First-principles data

According to PET-OMat-S (machine-learned potential), InAs (indium arsenide) in Cmc21 has a conventional cell volume (Z = 4) of 237.5 Å³.
According to AM05, 2H-SiC has a cell volume V (4 atoms) of 41.18 Å³ and a volume per atom of 10.30 Å³.
At the r²SCAN+U level, Ni16VSi7O32 in P-43m shows a cell volume (56 atoms) of 528.6 Å³ and a volume per atom of 9.440 Å³.
According to PBEsol, GaAlN2 (gallium aluminum nitride) in Pmn21 has a cell volume V of 87.28 Å³, a number of formula units Z of 2 and a volume per atom of 10.91 Å³.